{"compound": "ZnCdMg14O16", "space_group": "#123", "method": "HSE06, on the structure from r²SCANh, of the electrons alone, at long wavelengths", "index of refraction calculated with HSE06": 1.778, "HSE06 birefringence": 0.012}